First-principles data

[DFT-r2SCAN] FeAs in P63/mmc: unit cell volume (4 atoms) = 60.32 Å³